| formula | symmetry | theory | result |
|---|---|---|---|
| Br6PdRu | C2/m | r²SCAN+rVV10 | distance to the next valence band of its spin 0.04 eV |
| MoO4Sm | C2/c | r²SCAN+U | distance to the next valence band of its spin 0.08 eV |
| Yb2Te4SO14 | P-1 | DFT (r2SCAN) | distance to the next valence band of its spin 0.03 eV |
| Cu2Mn3O8 | C2/m | r²SCAN+U | distance to the next valence band of its spin 0.14 eV |
| MgMn3Te4 | P-4m2 | r²SCAN+rVV10 | distance to the next valence band of its spin 0.01 eV |
| O8TlUV2 | P-3m1 | r²SCAN+U | distance to the next valence band of its spin 1.00 eV; distance to the valence top of the other spin 1.04 eV |
| Cl3HgNp | P-1 | r²SCAN+rVV10 | distance to the next valence band of its spin 0.00 eV |
| Li2Y2NpS6 | C2/m | DFT (r2SCAN) | distance to the next valence band of its spin 0.00 eV |
| Cl2I2MnNa2 | C2/m | r²SCAN+U+rVV10 | distance to the next valence band of its spin 0.21 eV |
| Fe2K4O5 | P21/c | r²SCAN+U | distance to the next valence band of its spin 0.00 eV |
| NaRu(CO3)2 | R-3 | DFT (r2SCAN) | distance to the next valence band of its spin 0.00 eV |
| Eu4I6O | P63mc | r²SCAN+rVV10 | distance to the next valence band of its spin 0.00 eV; distance to the valence top of the other spin 2.67 eV |
| Ag6F12Os | R-3 | DFT (r2SCAN) | distance to the next valence band of its spin 0.00 eV |
| Fr2AgCoF6 | Immm | r²SCAN+U | distance to the next valence band of its spin 0.01 eV |
| Mn2Na2Se6Ti | C2/m | DFT (r2SCAN) | distance to the next valence band of its spin 0.00 eV |
| MgMnTe2 | P-4m2 | r²SCAN+rVV10 | distance to the next valence band of its spin 0.00 eV |
| Cs2FeS4V | Fddd | r²SCAN+rVV10 | distance to the next valence band of its spin 0.00 eV |
| Fr2MnTe2 | Ibam | r²SCAN+rVV10 | distance to the next valence band of its spin 0.04 eV |
| LiCuNp2O2Se2 | P-4m2 | DFT (r2SCAN) | distance to the next valence band of its spin 0.00 eV |
| CrSn(SO4)2 | C2/m | r²SCAN+U | distance to the next valence band of its spin 1.22 eV |
| O6RhSr2Zn | Fm-3m | DFT (r2SCAN) | distance to the next valence band of its spin 0.13 eV |
| CaMnOS | Pnma | DFT (r2SCAN) | distance to the next valence band of its spin 0.00 eV |
| MgMnV2O6 | Cm | r²SCAN+U | distance to the next valence band of its spin 0.04 eV |
| Ba3IrO6 | C2/m | DFT (r2SCAN) | distance to the next valence band of its spin 0.00 eV |